First-principles data

formula & symmetry & theory & result \\
\hline
trigonal Ba3YFe2O9 & No. 156 & r²SCAN+U & DOS effective mass md* of the conduction band 6.5 m_e; CB effective density of states at 300 K 4.1e+20 per cm³; energy separation to the next conduction band of the same spin 0.13 eV; energy separation to the opposite-spin conduction band minimum 0.48 eV; hole effective mass mh* 8.3 m_e; hole DOS mass mdh 9.2 m_e \\
orthorhombic BaSrBiNbO6 & No. 16 & r²SCAN & DOS effective mass md* of the conduction band 1.1 m_e; CB effective density of states at 300 K 3e+19 per cm³; energy offset of the second conduction band from the first 0.01 eV; hole effective mass mh* 0.70 m_e; hole DOS mass mdh 0.76 m_e; Nv at 300 K 1.7e+19 per cm³ \\
orthorhombic K6GaP5 & No. 59 & r²SCAN+rVV10 & DOS effective mass md* of the conduction band 0.46 m_e; CB effective density of states at 300 K 7.8e+18 per cm³; energy offset of the second conduction band from the first 0.00 eV; hole effective mass mh* 1.4 m_e; hole DOS mass mdh 2.4 m_e; Nv at 300 K 9.1e+19 per cm³ \\
C16H16N2O2S2 & C2/c & r²SCAN+rVV10 & DOS effective mass md* of the conduction band 7.3 m_e; CB effective density of states at 300 K 4.9e+20 per cm³; energy offset of the second conduction band from the first 0.00 eV; hole effective mass mh* 12 m_e; hole DOS mass mdh 16 m_e; Nv at 300 K 1.6e+21 per cm³ \\
monoclinic CaMgF4 & No. 15 & r²SCAN & DOS effective mass md* of the conduction band 0.57 m_e; CB effective density of states at 300 K 1.1e+19 per cm³; energy offset of the second conduction band from the first 1.51 eV; hole effective mass mh* 8.9 m_e; hole DOS mass mdh 9.6 m_e; Nv at 300 K 7.5e+20 per cm³ \\
tetragonal SrCa2F6 & No. 139 & r²SCAN & DOS effective mass md* of the conduction band 0.60 m_e; CB effective density of states at 300 K 1.2e+19 per cm³; energy offset of the second conduction band from the first 1.10 eV; hole effective mass mh* 2.8 m_e; hole DOS mass mdh 7.7 m_e; Nv at 300 K 5.3e+20 per cm³ \\
hexagonal CaMnOS & No. 186 & r²SCAN & DOS effective mass md* of the conduction band 3.8 m_e; CB effective density of states at 300 K 1.9e+20 per cm³; energy separation to the next conduction band of the same spin 0.00 eV; hole effective mass mh* 7.5 m_e; hole DOS mass mdh 11 m_e; Nv at 300 K 8.7e+20 per cm³ \\
monoclinic CeYO2Se & No. 8 & r²SCAN & DOS effective mass md* of the conduction band 1.6 m_e; CB effective density of states at 300 K 5.1e+19 per cm³; energy separation to the next conduction band of the same spin 0.35 eV; energy separation to the opposite-spin conduction band minimum 0.43 eV; hole DOS mass mdh 24 m_e; Nv at 300 K 2.9e+21 per cm³ \\
triclinic C9H10AsNO4 & No. 2 & r²SCAN+rVV10 & DOS effective mass md* of the conduction band 5.0 m_e; CB effective density of states at 300 K 2.8e+20 per cm³; energy offset of the second conduction band from the first 0.09 eV; hole effective mass mh* 17 m_e; hole DOS mass mdh 14 m_e; Nv at 300 K 1.4e+21 per cm³ \\
wolframite-type MnReO4 & - & r²SCAN+U & DOS effective mass md* of the conduction band 4.5 m_e; CB effective density of states at 300 K 2.4e+20 per cm³; energy separation to the next conduction band of the same spin 0.08 eV; hole effective mass mh* 2.5 m_e; hole DOS mass mdh 2.6 m_e; Nv at 300 K 1e+20 per cm³ \\
monoclinic C10H18MnN4O10 & No. 12 & r²SCAN+U+rVV10 & DOS effective mass md* of the conduction band 4.5 m_e; CB effective density of states at 300 K 2.4e+20 per cm³; energy separation to the next conduction band of the same spin 0.22 eV; energy separation to the opposite-spin conduction band minimum 0.01 eV; hole effective mass mh* 20 m_e; hole DOS mass mdh 8.5 m_e \\
monoclinic La2NIBr2 & No. 12 & r²SCAN+rVV10 & DOS effective mass md* of the conduction band 2.3 m_e; CB effective density of states at 300 K 8.8e+19 per cm³; energy offset of the second conduction band from the first 1.20 eV; hole effective mass mh* 2.5 m_e; hole DOS mass mdh 6.1 m_e; Nv at 300 K 3.8e+20 per cm³ \\
MgHg3Se4 & I-42m & r²SCAN+rVV10 & DOS effective mass md* of the conduction band 0.043 m_e; CB effective density of states at 300 K 2.2e+17 per cm³; energy offset of the second conduction band from the first 2.67 eV; hole effective mass mh* 0.78 m_e; hole DOS mass mdh 1.8 m_e; Nv at 300 K 5.8e+19 per cm³ \\
monoclinic RbScGeSe3 & No. 11 & r²SCAN+rVV10 & DOS effective mass md* of the conduction band 0.87 m_e; CB effective density of states at 300 K 2e+19 per cm³; energy offset of the second conduction band from the first 0.21 eV; hole effective mass mh* 1.1 m_e; hole DOS mass mdh 3.7 m_e; Nv at 300 K 1.8e+20 per cm³ \\
Rb3BaMg2F9 & P-3m1 & r²SCAN & DOS effective mass md* of the conduction band 0.60 m_e; CB effective density of states at 300 K 1.2e+19 per cm³; energy offset of the second conduction band from the first 1.26 eV; hole effective mass mh* 13 m_e; hole DOS mass mdh 19 m_e; Nv at 300 K 2.1e+21 per cm³ \\
orthorhombic Cs2VBr5Cl & No. 42 & r²SCAN+U+rVV10 & DOS effective mass md* of the conduction band 1.4 m_e; CB effective density of states at 300 K 4.4e+19 per cm³; energy separation to the next conduction band of the same spin 0.17 eV; energy separation to the opposite-spin conduction band minimum 0.92 eV; hole effective mass mh* 1.5 m_e; hole DOS mass mdh 2.7 m_e \\
monoclinic Rb2Tl3NpS6 & No. 12 & r²SCAN+rVV10 & DOS effective mass md* of the conduction band 29 m_e; CB effective density of states at 300 K 3.9e+21 per cm³; energy offset of the second conduction band from the first 0.28 eV; hole effective mass mh* 1.9 m_e; hole DOS mass mdh 3.9 m_e; Nv at 300 K 1.9e+20 per cm³ \\
triclinic CeH2I3 & No. 2 & r²SCAN+rVV10 & DOS effective mass md* of the conduction band 18 m_e; CB effective density of states at 300 K 1.9e+21 per cm³; energy separation to the next conduction band of the same spin 0.04 eV; energy separation to the opposite-spin conduction band minimum 0.57 eV; hole DOS mass mdh 15 m_e; Nv at 300 K 1.4e+21 per cm³ \\
monoclinic Cr(BF4)2 & No. 12 & r²SCAN+U+rVV10 & DOS effective mass md* of the conduction band 21 m_e; CB effective density of states at 300 K 2.4e+21 per cm³; energy separation to the next conduction band of the same spin 2.22 eV; hole DOS mass mdh 36 m_e; Nv at 300 K 5.4e+21 per cm³; E(VB) − E(VB−1) in the spin channel of the valence-band maximum 0.69 eV \\
olivine-type Na2ZnCl4 & - & r²SCAN & DOS effective mass md* of the conduction band 0.47 m_e; CB effective density of states at 300 K 8.1e+18 per cm³; energy offset of the second conduction band from the first 0.61 eV; hole effective mass mh* 3.7 m_e; hole DOS mass mdh 4.4 m_e; Nv at 300 K 2.3e+20 per cm³ \\
monoclinic Tl2ZnPu3O12 & No. 12 & r²SCAN & DOS effective mass md* of the conduction band 6.8 m_e; CB effective density of states at 300 K 4.4e+20 per cm³; energy separation to the next conduction band of the same spin 0.04 eV; hole effective mass mh* 6.8 m_e; hole DOS mass mdh 7.2 m_e; Nv at 300 K 4.9e+20 per cm³ \\
C2H2BF3IN & P21/c & r²SCAN+rVV10 & DOS effective mass md* of the conduction band 6.8 m_e; CB effective density of states at 300 K 4.4e+20 per cm³; energy offset of the second conduction band from the first 0.00 eV; hole effective mass mh* 4.1 m_e; hole DOS mass mdh 5.7 m_e; Nv at 300 K 3.4e+20 per cm³ \\
KTi2Br8 & P-1 & r²SCAN+U+rVV10 & DOS effective mass md* of the conduction band 7.1 m_e; CB effective density of states at 300 K 4.7e+20 per cm³; energy separation to the next conduction band of the same spin 0.00 eV; hole effective mass mh* 17 m_e; hole DOS mass mdh 7.7 m_e; Nv at 300 K 5.3e+20 per cm³ \\
triclinic CuZn2(PO4)2 & No. 2 & r²SCAN & DOS effective mass md* of the conduction band 20 m_e; CB effective density of states at 300 K 2.3e+21 per cm³; energy separation to the next conduction band of the same spin 2.35 eV; hole effective mass mh* 4.6 m_e; hole DOS mass mdh 4.3 m_e; Nv at 300 K 2.3e+20 per cm³ \\
Na2BaMnCl8 & P2/m & r²SCAN+U+rVV10 & DOS effective mass md* of the conduction band 21 m_e; CB effective density of states at 300 K 2.5e+21 per cm³; energy separation to the next conduction band of the same spin 0.22 eV; hole effective mass mh* 2.7 m_e; hole DOS mass mdh 7.4 m_e; Nv at 300 K 5e+20 per cm³ \\
rhombohedral NaBrF6 & No. 148 & r²SCAN & DOS effective mass md* of the conduction band 19 m_e; CB effective density of states at 300 K 2e+21 per cm³; energy offset of the second conduction band from the first 0.01 eV; hole effective mass mh* 24 m_e; hole DOS mass mdh 33 m_e; Nv at 300 K 4.8e+21 per cm³ \\
PtO2 & R-3m & r²SCAN+rVV10 & DOS effective mass md* of the conduction band 4.4 m_e; CB effective density of states at 300 K 2.3e+20 per cm³; energy offset of the second conduction band from the first 1.21 eV; hole effective mass mh* 3.0 m_e; hole DOS mass mdh 9.2 m_e; Nv at 300 K 7e+20 per cm³ \\
tetragonal BaYTe2F & No. 123 & r²SCAN+rVV10 & DOS effective mass md* of the conduction band 0.41 m_e; CB effective density of states at 300 K 6.5e+18 per cm³; energy offset of the second conduction band from the first 0.27 eV; hole effective mass mh* 0.43 m_e; hole DOS mass mdh 0.46 m_e; Nv at 300 K 7.9e+18 per cm³ \\
triclinic C16H10BrNO3 & No. 2 & r²SCAN+rVV10 & DOS effective mass md* of the conduction band 2.7 m_e; CB effective density of states at 300 K 1.1e+20 per cm³; energy offset of the second conduction band from the first 0.08 eV; hole effective mass mh* 4.8 m_e; hole DOS mass mdh 4.7 m_e; Nv at 300 K 2.6e+20 per cm³ \\
rhombohedral NiIn2GeO6 & No. 146 & r²SCAN+U & DOS effective mass md* of the conduction band 0.24 m_e; CB effective density of states at 300 K 3e+18 per cm³; energy separation to the next conduction band of the same spin 2.00 eV; hole effective mass mh* 5.7 m_e; hole DOS mass mdh 13 m_e; Nv at 300 K 1.2e+21 per cm³ \\
triclinic Zr7O11N2 & No. 1 & r²SCAN & DOS effective mass md* of the conduction band 7.8 m_e; CB effective density of states at 300 K 5.5e+20 per cm³; energy offset of the second conduction band from the first 0.01 eV; hole effective mass mh* 8.4 m_e; hole DOS mass mdh 7.3 m_e; Nv at 300 K 5e+20 per cm³ \\
monoclinic CuMn2Br5 & No. 8 & r²SCAN+U+rVV10 & DOS effective mass md* of the conduction band 0.53 m_e; CB effective density of states at 300 K 9.7e+18 per cm³; energy separation to the next conduction band of the same spin 0.36 eV; hole effective mass mh* 3.5 m_e; hole DOS mass mdh 5.8 m_e; Nv at 300 K 3.5e+20 per cm³ \\